DFT results

Formula & Space group & Theory & Remark & Result \\
\hline
K2Hg(CN)4 & Fd-3m & vdW-DF3-opt2 & - & unit cell volume (Z = 8) 2068 Å³ \\
CsScMnBr6 & P312 & DFT (r2SCAN) & - & unit cell volume (9 atoms) 341.1 Å³ \\
AgIn2Se4 & P-42m & r2SCAN+rVV10 & - & unit cell volume (Z = 1) 195.5 Å³ \\
Sr7CrSn8F48 & I4/mmm & r2SCAN0 & - & unit cell volume (Z = 2) 2575 Å³ \\
TiNb3 & Fm-3m & MACE-MPA-0 (machine-learned potential) & - & unit cell volume 288.1 Å³; number of formula units Z 4 \\
monoclinic nickel diphosphide & - & DFT (LDA) & - & unit cell volume 166.8 Å³; number of formula units Z 4; volume per atom 13.90 Å³ \\
Ba2RuFeSe6 & Fm-3m & DFT (r2SCAN) & doubtful & unit cell volume (Z = 4) 1015 Å³ \\
TaCo & Cmcm & hybrid DFT (HSE06) & - & unit cell volume (8 atoms) 111.7 Å³ \\
C2H6IN & Pbca & rVV10 & - & unit cell volume (80 atoms) 945.1 Å³; volume per atom 11.81 Å³ \\
Sc2O & R-3m & DFT (r2SCAN) & - & unit cell volume (hexagonal axes) 140.0 Å³; number of formula units Z 3; volume per atom 15.55 Å³ \\
ordered CaHf0.25Zr0.75S3 & R3 & DFT (r2SCAN) & - & unit cell volume (hexagonal axes, 60 atoms) 1433 Å³ \\
Hg4S2SeTe & I-4 & DFT (r2SCAN) & - & unit cell volume 465.2 Å³; number of formula units Z 2 \\